First-principles data

AuAlS2 (P63/mmc, hexagonal), temp. 600 K; r²SCAN; phonon frequency at which cumulative κ_lat reaches 50% of the total 72 cm-1; phonon frequency at which cumulative κ_lat reaches 90% of the total 206 cm-1